RhSr<sub>2</sub>CdO<sub>5</sub> in No. 71
functional: PBEsol
volume of the conventional unit cell (Z = 2): 251.7 Å³
volume per atom: 13.98 Å³

InB<sub>2</sub>AsSb<sub>2</sub> in No. 156
functional: BEEF-vdW
unit-cell volume (Z = 1): 133.8 Å³

Sc<sub>2</sub>O<sub>3</sub> in No. 167
functional: HSE06
cell volume V (hexagonal axes): 351.6 Å³
number of formula units Z: 6

Ag10PtAu in Fmmm
functional: SOGGA
volume of the conventional unit cell: 778.5 Å³
number of atoms in the cell: 48

RbLiZn3O4 in Cm
functional: r²SCAN
volume of the unit cell (Z = 2): 227.0 Å³

AlB<sub>4</sub>P<sub>5</sub> in No. 160
functional: GFN1-xTB (tight binding)
unit cell volume (hexagonal axes): 411.8 Å³
number of atoms in the cell: 30

ordered H<sub>2</sub>Mg<sub>0.5</sub>Zn<sub>0.5</sub>O<sub>2</sub> in No. 12
functional: SevenNet-l3i5+D3(BJ) (machine-learned potential)
conventional cell volume (20 atoms): 160.7 Å³
volume per atom: 8.035 Å³

C14 Laves phase Cu<sub>3</sub>Mg<sub>2</sub>Si
functional: r²SCAN
unit cell volume: 167.8 Å³
number of atoms in the cell: 12